## a-Ge₀.₄₇As₀.₁₆Se₀.₃₇
r2SCAN+rVV10 results
remark: a learned potential made the glass
density: 4.82 g/cm³

## hexagonal RbZnF₃ in P6₃/mmc, hexagonal
r²SCAN results
energy above hull: 0.0 meV/atom
cohesive energy: 3.78 eV/atom
density: 4.79 g/cm³

## I4/mcm Co2B(110) on Fm-3m KI(100)
r2SCAN+rVV10 results
shortest distance across: 2.69 Å
interface dipole: 2.28 eV

## CrPt4 in P-1, -1.2% biaxial strain in the (100) plane
PBEsol results
longest distance from Pt to its first shell of neighbours: 2.810 Å
strain normal to the (100) plane: 1.254 %

## BiRhSe in P2₁3, cubic, P at the Se position
r2SCAN with HSE06 band edges results
transition level above valence band (0/-1): 0.00 eV
transition level below conduction band (0/-1): 0.70 eV

## Au₄H₄Se₃S in Cm, monoclinic
rVV10 results
density: 7.101 g/cm³
mean distance to the nearest neighbour: 1.783 Å
lattice constant a: 12.53 Å
lattice constant b: 7.215 Å
lattice constant c: 6.331 Å
β of the conventional cell: 119.9 °

## NiGaAs in F4̄3m, cubic
OFR2 results
density of states within about 0.2 eV of the Fermi level: 0.326 states/eV per atom
mean Fermi velocity: 6.765 10⁵ m/s

## ZrZn2Sb in I-4m2
PBEsol results
bulk modulus: 106 GPa

## Ba₂Pt₃AuSn₄ in P4̄m2, tetragonal
r²SCAN results
colour CIELAB (L*): 83
colour CIELAB (a*): -1
colour CIELAB (b*): 14
colour CIELAB (C*): 15

## BaLaNO in R3m, rhombohedral
mBJ results
hole mass (harmonic mean over directions): 1.170 m_e

## Sc₄CS₂ in Cmmm, orthorhombic
r²SCAN results
bulk modulus: 92 GPa

## (FeₓCr₁₋ₓ)₂O₃ (x = 0.75) in R3̄c, rhombohedral, random substitutional alloy
r2SCAN+U results
mixing energy: 7.8 meV/atom
interaction parameter: 0.104 eV per shared site
density: 5.22 g/cm³

## TlV3O8 in P21/m, at 300 K
r²SCAN results
lattice thermal conductivity within one 100 nm grain (a): 1.5 W/(m K)
lattice thermal conductivity within one 100 nm grain (b): 1.3 W/(m K)
lattice thermal conductivity within one 100 nm grain (c): 0.44 W/(m K)

## rutile TiO2 in P42/mnm, Ga on Ti's site next to Ga on Ti's site
HSE06 results
remark: sensitive to the host's soft mode; Ga_Ti–Ga_Ti can rearrange into a lower defect
transition level above valence band (0/-2): 0.37 eV
transition level below conduction band (0/-2): 3.01 eV

## ZnTi₂Sn₂O₇ in C2/c, monoclinic
r2SCAN+rVV10 results
bulk over shear modulus: 1.93
longitudinal sound speed: 3.54 km/s
transverse sound speed: 1.96 km/s
mean sound speed: 2.19 km/s
Debye temperature: 260 K
minimum lattice thermal conductivity: 0.66 W/(m K)

## film of TiO₂(100) (P4₂/mnm) on tetragonal GeO₂(100)
r2SCAN+rVV10 results
work of separation: 2.74 J/m²
shortest distance across: 1.89 Å
interface dipole: -0.97 eV

## Rb₂NaIrCl₆ in I4/m, tetragonal
PBEsol results
lowest optical phonon at the zone centre (negative if imaginary): 31.39 cm⁻¹
mean electronic relative permittivity: 3.270
long-wavelength refractive index (mean over directions): 1.808

## Mg₈Rh₂Pd(010) in C2/m, monoclinic, Mg₈Rh₂Pd-terminated, with Mg₈Rh₂Pd beneath
r²SCAN results
outer atoms move out from slab middle (Rh): -0.25 Å
outer atoms move out from slab middle (Pd): -0.51 Å

## Cu₂FeInSe₄ in I4̄2m, tetragonal
r²SCAN results
mean phonon frequency (Cu): 122 cm-1
mean phonon frequency (Fe): 188 cm-1
mean phonon frequency (In): 118 cm-1
mean phonon frequency (Se): 154 cm-1

## Y₆SbO₁₂ in R3̄, rhombohedral
r²SCAN results
states at the Fermi level per eV per atom of its element (Y 4d): 0.042
states at the Fermi level per eV per atom of its element (Sb 5s): 0.001
states at the Fermi level per eV per atom of its element (Sb 5p): 0.004
states at the Fermi level per eV per atom of its element (O 2p): 0.65

## InTi₅S₈ in C2/m, monoclinic
r²SCAN results
electrons per atom (filled shells, In 5s): 1.8
band centre from the Fermi level (filled shells, In 5s): -4.01 eV
electrons per atom (filled shells, In 5p): 0.9
electrons per atom (filled shells, Ti 3d): 2.8
band centre from the Fermi level (filled shells, Ti 3d): -3.09 eV
electrons per atom (filled shells, S 3p): 4.6

## Sc₂Pd₃Cu in P3̄m1, trigonal
r²SCAN results
nearest neighbours (Sc–Pd): 2.65 Å
nearest neighbours (Pd–Cu): 2.66 Å

## C₁₅H₂₄CrN₃ in R3, rhombohedral
r2SCAN+rVV10 results
field gradient Vzz (N): -7.79 ×10²¹ V/m²
field gradient's asymmetry (N): 0.07
quadrupole coupling size (N): 3.85 MHz
highest NQR line (N): 2.95 MHz
field gradient Vzz (Cr): 0.58 ×10²¹ V/m²
field gradient's asymmetry (Cr): 0.00

## stannite Cu₂MgSnS₄, antisite Cu on the Mg sublattice, in the growth limit that most favours this defect
r2SCAN with HSE06 band edges results
formation energy with Fermi level at valence band top (charge -1): 0.94 eV